DFT results

PbCrO(BO3) (space group Pnma), (101) surface, ending in B over Pb / r2SCAN+U / surface energy 0.82 J/m²
K2SnSe3(0 1 0) surface (space group P-1, #2) / r2SCAN+rVV10 / surface energy 0.26 J/m²